## LuAg2 (I4/mmm)
MS2 results
remark: doubtful: it includes the strain energy of another functional's geometry
E_f: -0.32 eV/atom